{"compound": "NS₃Se₃Y₈", "space_group": "R3̄m, no. 166", "method": "DFT (r2SCAN)", "Y 4d PDOS per atom integrated over occupied states": 2.0, "mean energy of the filled yttrium 4d states measured from the Fermi level [eV]": -2.92, "N 2p PDOS per atom integrated over occupied states": 4.1, "mean energy of the filled nitrogen 2p states measured from the Fermi level [eV]": -4.02, "Se 4p PDOS per atom integrated over occupied states": 4.6, "mean energy of the filled selenium 4p states measured from the Fermi level [eV]": -4.86}